Simulation summary

Ag$_3$NbS$_2$Se$_2$ (Cmm2) was studied in GGA-PBEsol, where its m$_h$* (harmonic average over directions) equals 0.644 mₑ, its VRH shear modulus G equals 13.72 GPa, its Hill-averaged Young's modulus equals 35.40 GPa, its Voigt-Reuss-Hill Poisson ratio ν$_{VRH}$ equals 0.290, its isotropic aggregate V$_P$ equals 3.077 km s⁻¹ and its polycrystalline transverse sound velocity equals 1.672 km s⁻¹. ZrHf$_2$S$_2$Se$_4$ (C2/m) was studied in rVV10, where its m$_h$* (harmonic average over directions) equals 0.512 mₑ. Within LDA, CaIn$_2$PbI$_6$ (R3) is found to have a m$_h$* (harmonic average over directions) of 1.925 mₑ. Pb$_7$STe$_6$ (C2/m) was studied in GGA-PBEsol, where its m$_h$* (harmonic average over directions) equals 0.106 mₑ. Within LDA, KRbLaYTeS$_3$ (Pm) is found to have a m$_h$* (harmonic average over directions) of 0.441 mₑ and an alloy formation enthalpy from the P2/m parent compounds KRbLaYTe$_4$ and KRbLaYS$_4$ of 15.57 meV atom⁻¹. Within GGA-PBEsol, Mg$_4$ZrTiO$_8$ (P$\bar{1}$) is found to have a m$_h$* (harmonic average over directions) of 0.899 mₑ. Within AM05, Ag$_2$AlF$_5$ (Immm) is found to have a m$_h$* (harmonic average over directions) of 5.186 mₑ. Within HSE06, Na$_2$H$_4$InO$_4$Cl (P4/nmm) (remark: doubtful) is found to have a m$_h$* (harmonic average over directions) of 1.899 mₑ.